First-principles data

| compound | space group | system | method | remark | result | measured |
|---|---|---|---|---|---|---|
| Mg2SiO4 | P-3m1, No. 164 | under biaxial strain of +1% in the (0001) plane | r²SCAN+D3(BJ)-ATM | - | lowest zone-center optical phonon frequency (negative if imaginary) 156.9 1/cm; ⟨ε∞⟩ 2.705; mean long-wavelength refractive index 1.645; extraordinary minus ordinary refractive index 0.021 | unstrained Mg2SiO4 (forsterite, Pnma): size of the birefringence = 0.035 (at 589 nm); unstrained Mg2SiO4 (olivine): refractive index = 1.651 (at 589 nm, mean index) |
| BiZnO3 | R3, No. 146 | - | r2SCAN meta-GGA | - | K/μ 3.81; compressional wave velocity 4.57 km/s; shear wave velocity 2.02 km/s; average elastic wave velocity vm 2.28 km/s; Debye temperature θD 291 K; minimum lattice thermal conductivity 0.88 W m-1 K-1 | - |
| Mn3Ta2O8 | I4_1/a, No. 88 | - | r²SCAN+D3 | D3 may have made this false; in its own antiferromagnetic order | net spin moment 0.00 μB/atom | - |
| Cu2MgSiSe4 | Pmn2_1, No. 31 | Al_{Si}, in the growth environment that most promotes this defect | r²SCAN with HSE06 band edges | - | formation energy in the 0 charge state with the Fermi level at the valence band maximum 0.91 eV; formation energy in the -1 charge state with the Fermi level at the valence band maximum 1.02 eV | - |
| Bi3AsS6 | P21/m | - | r²SCAN+SOC | The undoped crystal's own electrons and holes change the coefficient by 10 μV/K or more up to 10¹⁸ per cm³ at 600 K and up to 10²⁰ at 900 K, and the second set's often at heavier doping and lower temperature too. Those values, of which some even have their sign reversed, hang on the gap, and on giving electrons and holes the same relaxation time. r2SCAN usually makes a gap too narrow. HSE06 gives these bands a gap of 0.95 eV | largest principal value of the undoped σ/τ tensor at 600 K 0.067 ×10¹⁸ per Ω m s; largest principal value of the undoped σ/τ tensor at 900 K 0.75 ×10¹⁸ per Ω m s; second-largest principal value of intrinsic σ/τ at 600 K 0.010 ×10¹⁸ per Ω m s; second-largest principal value of intrinsic σ/τ at 900 K 0.097 ×10¹⁸ per Ω m s; σ3/τ (undoped, 600 K) 0.0078 ×10¹⁸ per Ω m s; σ3/τ (undoped, 900 K) 0.069 ×10¹⁸ per Ω m s | - |
| Ni5GeAl | P4/mmm | - | r²SCAN+rVV10 | - | atomic volume 11.9 Å³ per atom | - |
| LiBa2GaS4 | P2_1/m, No. 11 | Br_{S} (site 1 of 3), 1 out of 16 | DFT (PBEsol) | - | net μ_spin per cell 1 μB; largest local spin magnetic moment μ_spin 0.203 μB | - |
| orthorhombic CsPbBr3 (010)/cubic NaBr (100) heterojunction | - | - | r²SCAN+rVV10 with HSE06 band edges | - | VBO (CsPbBr3 relative to NaBr) 1.51 eV; CBO (CsPbBr3 relative to NaBr) -2.16 eV | - |
| Hf3Fe2Ag | P4/mmm, No. 123 | - | r2SCAN meta-GGA | - | electronic DOS at the Fermi energy 0.52 per eV per atom | - |
| Zr6P2O | C2/m, No. 12 | - | r2SCAN meta-GGA | - | electronic DOS at the Fermi energy 0.53 per eV per atom | - |
| CuMn3Cl8 | C2/m, No. 12 | - | r²SCAN+U+rVV10 | - | antiferromagnetic transition temperature 35 K; magnetic transition temperature from mean-field theory (MFT) 63 K; Curie–Weiss θ -0.95 K | - |
| Ac2CdN2Br2 | C2/m | - | r²SCAN+rVV10 shifted to the HSE06 gap | - | E_onset (direct absorption, α = 1/μm) 3.77 eV; theoretical offset of the absorption onset above the band gap 0.29 eV; E_onset (direct absorption, α = 10/μm) 3.99 eV; 589 nm absorption coefficient due to k-conserving transitions 0.00 per μm; photovoltaic efficiency limit of a 0.5 μm film from direct optical transitions 0.3 % | - |
| β-TeO2 | - | V_{O}, direct coordinates 0.21 0.08 0.67, Wyckoff symbol 8c | DD-RSH-CAM | further charges may be stable | transition level ε(+2/0) measured from the VBM 2.16 eV; transition level ε(+2/0) measured down from the CBM 1.89 eV | - |
| La2Rh3CuP4 | P-4m2, No. 115 | - | r2SCAN meta-GGA | - | wavelength of the reflectance dip 510 nm; R_min at the reflectivity dip 34 % | - |
| ZnPtF6 | P-31c | - | r2SCAN meta-GGA | - | nearest-neighbour bond length d(Pt–F) 1.95 Å; nearest-neighbour bond length d(Zn–F) 2.02 Å | - |
| MgHgZn2Se4 | P3m1, No. 156 | - | HSE06 hybrid DFT | doubtful: it includes the strain energy of another functional's geometry | formation energy -0.84 eV atom⁻¹ | - |